Calculated properties

intermetallic Cu5Ga (space group C2/m, #12)
functional: r²SCAN
unscreened plasma frequency: 8.54 eV
square root of the mean-square Fermi velocity: 10.7 ×10⁵ m/s
ρ0 × λ: 7.39 ×10⁻¹⁶ Ω m²
plasma frequency along the direction where it is lowest: 8.31 eV
ωp,max: 8.69 eV
resistivity × MFP along the best axis: 7.15 ×10⁻¹⁶ Ω m²

intermetallic Mg2ZrPd2 (space group Cmmm, #65)
functional: r²SCAN
unscreened plasma frequency: 5.75 eV
square root of the mean-square Fermi velocity: 5.98 ×10⁵ m/s
ρ0 × λ: 9.89 ×10⁻¹⁶ Ω m²
plasma frequency along the direction where it is lowest: 5.39 eV
ωp,max: 6.14 eV
resistivity × MFP along the best axis: 9.08 ×10⁻¹⁶ Ω m²

intermetallic Ca6Cu2Au (space group Immm, #71)
functional: r²SCAN
unscreened plasma frequency: 2.41 eV
square root of the mean-square Fermi velocity: 2.84 ×10⁵ m/s
ρ0 × λ: 26.0 ×10⁻¹⁶ Ω m²
plasma frequency along the direction where it is lowest: 2.36 eV
ωp,max: 2.46 eV
resistivity × MFP along the best axis: 25.2 ×10⁻¹⁶ Ω m²

calcium platinum gold germanide Ca2PtAu3Ge4 (space group P-4m2, #115)
functional: r²SCAN
unscreened plasma frequency: 5.12 eV
square root of the mean-square Fermi velocity: 6.83 ×10⁵ m/s
ρ0 × λ: 13.7 ×10⁻¹⁶ Ω m²
plasma frequency along the direction where it is lowest: 4.13 eV
ωp,max: 5.55 eV
resistivity × MFP along the best axis: 11.5 ×10⁻¹⁶ Ω m²

intermetallic CaLa2Ag2Al7 (space group R-3m, #166)
functional: r²SCAN
unscreened plasma frequency: 4.05 eV
square root of the mean-square Fermi velocity: 5.56 ×10⁵ m/s
ρ0 × λ: 17.6 ×10⁻¹⁶ Ω m²
plasma frequency along the direction where it is lowest: 3.53 eV
ωp,max: 4.29 eV
resistivity × MFP along the best axis: 15.1 ×10⁻¹⁶ Ω m²

intermetallic CaGa (space group I4/mmm, #139)
functional: r²SCAN
unscreened plasma frequency: 3.65 eV
square root of the mean-square Fermi velocity: 4.91 ×10⁵ m/s
ρ0 × λ: 19.1 ×10⁻¹⁶ Ω m²
plasma frequency along the direction where it is lowest: 3.17 eV
ωp,max: 4.45 eV
resistivity × MFP along the best axis: 12.8 ×10⁻¹⁶ Ω m²

Ca3Ni7In2 (space group R-3m)
functional: r²SCAN
unscreened plasma frequency: 2.95 eV
square root of the mean-square Fermi velocity: 2.60 ×10⁵ m/s
ρ0 × λ: 15.8 ×10⁻¹⁶ Ω m²
plasma frequency along the direction where it is lowest: 2.43 eV
ωp,max: 3.77 eV
resistivity × MFP along the best axis: 11.0 ×10⁻¹⁶ Ω m²

Ca2Au5Al3 (space group Cmc21)
functional: r²SCAN
unscreened plasma frequency: 3.81 eV
square root of the mean-square Fermi velocity: 5.56 ×10⁵ m/s
ρ0 × λ: 20.2 ×10⁻¹⁶ Ω m²
plasma frequency along the direction where it is lowest: 2.60 eV
ωp,max: 4.79 eV
resistivity × MFP along the best axis: 13.6 ×10⁻¹⁶ Ω m²

CuGe2As3 (space group Cc, #9)
functional: r²SCAN
unscreened plasma frequency: 0.82 eV
square root of the mean-square Fermi velocity: 4.46 ×10⁵ m/s
ρ0 × λ: 349 ×10⁻¹⁶ Ω m²
plasma frequency along the direction where it is lowest: 0.62 eV
ωp,max: 1.08 eV
resistivity × MFP along the best axis: 208 ×10⁻¹⁶ Ω m²

Ba3AsAt2 (space group C2/m)
functional: r2SCAN+rVV10
unscreened plasma frequency: 2.60 eV
square root of the mean-square Fermi velocity: 4.90 ×10⁵ m/s
ρ0 × λ: 36.7 ×10⁻¹⁶ Ω m²
plasma frequency along the direction where it is lowest: 2.37 eV
ωp,max: 2.74 eV
resistivity × MFP along the best axis: 34.1 ×10⁻¹⁶ Ω m²

intermetallic GdNiIn (space group P-62m, #189)
functional: r²SCAN
unscreened plasma frequency: 3.68 eV
square root of the mean-square Fermi velocity: 4.40 ×10⁵ m/s
ρ0 × λ: 17.4 ×10⁻¹⁶ Ω m²
plasma frequency along the direction where it is lowest: 3.10 eV
ωp,max: 4.62 eV
resistivity × MFP along the best axis: 10.8 ×10⁻¹⁶ Ω m²

MgPt8In2 (space group Immm)
functional: r²SCAN
unscreened plasma frequency: 4.12 eV
square root of the mean-square Fermi velocity: 3.80 ×10⁵ m/s
ρ0 × λ: 13.3 ×10⁻¹⁶ Ω m²
plasma frequency along the direction where it is lowest: 3.62 eV
ωp,max: 4.63 eV
resistivity × MFP along the best axis: 11.2 ×10⁻¹⁶ Ω m²

intermetallic TiTa5Nb4 (space group C2/m, #12)
functional: r²SCAN
unscreened plasma frequency: 5.55 eV
square root of the mean-square Fermi velocity: 3.83 ×10⁵ m/s
ρ0 × λ: 6.76 ×10⁻¹⁶ Ω m²
plasma frequency along the direction where it is lowest: 5.29 eV
ωp,max: 5.70 eV
resistivity × MFP along the best axis: 6.38 ×10⁻¹⁶ Ω m²

magnesium rhodium oxide MgRh3O6 (space group P2/m, #10)
functional: r²SCAN
unscreened plasma frequency: 2.36 eV
square root of the mean-square Fermi velocity: 2.49 ×10⁵ m/s
ρ0 × λ: 27.9 ×10⁻¹⁶ Ω m²
plasma frequency along the direction where it is lowest: 1.34 eV
ωp,max: 3.47 eV
resistivity × MFP along the best axis: 18.5 ×10⁻¹⁶ Ω m²

intermetallic Mg4CoSn (space group Immm, #71)
functional: r²SCAN
unscreened plasma frequency: 2.86 eV
square root of the mean-square Fermi velocity: 5.88 ×10⁵ m/s
ρ0 × λ: 38.2 ×10⁻¹⁶ Ω m²
plasma frequency along the direction where it is lowest: 2.44 eV
ωp,max: 3.09 eV
resistivity × MFP along the best axis: 33.7 ×10⁻¹⁶ Ω m²

intermetallic CoGa4 (space group R-3m, #166)
functional: r²SCAN
unscreened plasma frequency: 6.08 eV
square root of the mean-square Fermi velocity: 8.32 ×10⁵ m/s
ρ0 × λ: 11.3 ×10⁻¹⁶ Ω m²
plasma frequency along the direction where it is lowest: 3.44 eV
ωp,max: 7.03 eV
resistivity × MFP along the best axis: 8.55 ×10⁻¹⁶ Ω m²

intermetallic PtCu15Au4 (space group P4/mmm, #123)
functional: r²SCAN
unscreened plasma frequency: 6.37 eV
square root of the mean-square Fermi velocity: 9.32 ×10⁵ m/s
ρ0 × λ: 11.9 ×10⁻¹⁶ Ω m²
plasma frequency along the direction where it is lowest: 6.09 eV
ωp,max: 6.51 eV
resistivity × MFP along the best axis: 11.4 ×10⁻¹⁶ Ω m²

hafnium palladium telluride Hf2Pd9Te (space group P4/mmm, #123)
functional: r²SCAN
unscreened plasma frequency: 3.17 eV
square root of the mean-square Fermi velocity: 3.47 ×10⁵ m/s
ρ0 × λ: 21.0 ×10⁻¹⁶ Ω m²
plasma frequency along the direction where it is lowest: 1.95 eV
ωp,max: 3.63 eV
resistivity × MFP along the best axis: 16.2 ×10⁻¹⁶ Ω m²

Zr6MoTe2 (space group P-62m)
functional: r²SCAN
unscreened plasma frequency: 2.74 eV
square root of the mean-square Fermi velocity: 2.75 ×10⁵ m/s
ρ0 × λ: 20.6 ×10⁻¹⁶ Ω m²
plasma frequency along the direction where it is lowest: 1.89 eV
ωp,max: 3.93 eV
resistivity × MFP along the best axis: 10.7 ×10⁻¹⁶ Ω m²

intermetallic HfRuAl (space group Cmcm, #63)
functional: r²SCAN
unscreened plasma frequency: 4.67 eV
square root of the mean-square Fermi velocity: 5.29 ×10⁵ m/s
ρ0 × λ: 12.8 ×10⁻¹⁶ Ω m²
plasma frequency along the direction where it is lowest: 3.76 eV
ωp,max: 5.81 eV
resistivity × MFP along the best axis: 9.52 ×10⁻¹⁶ Ω m²

praseodymium iridium boride PrIr4B4 (space group P4_2/n, #86)
functional: r²SCAN
unscreened plasma frequency: 2.41 eV
square root of the mean-square Fermi velocity: 3.33 ×10⁵ m/s
ρ0 × λ: 30.5 ×10⁻¹⁶ Ω m²
plasma frequency along the direction where it is lowest: 1.67 eV
ωp,max: 3.44 eV
resistivity × MFP along the best axis: 16.7 ×10⁻¹⁶ Ω m²

ZrRhIrAl (space group F-43m)
functional: r²SCAN
unscreened plasma frequency: 4.27 eV
square root of the mean-square Fermi velocity: 4.10 ×10⁵ m/s
ρ0 × λ: 12.1 ×10⁻¹⁶ Ω m²
current spin polarization: 22 %

palladium copper silicide Pd2Cu5Si (space group Pbam, #55)
functional: r²SCAN
unscreened plasma frequency: 5.00 eV
square root of the mean-square Fermi velocity: 6.23 ×10⁵ m/s
ρ0 × λ: 12.9 ×10⁻¹⁶ Ω m²
plasma frequency along the direction where it is lowest: 4.50 eV
ωp,max: 5.74 eV
resistivity × MFP along the best axis: 10.1 ×10⁻¹⁶ Ω m²

Ba2InSn7 (space group P-4m2)
functional: r²SCAN
unscreened plasma frequency: 4.93 eV
square root of the mean-square Fermi velocity: 8.55 ×10⁵ m/s
ρ0 × λ: 18.4 ×10⁻¹⁶ Ω m²
plasma frequency along the direction where it is lowest: 1.60 eV
ωp,max: 5.93 eV
resistivity × MFP along the best axis: 13.0 ×10⁻¹⁶ Ω m²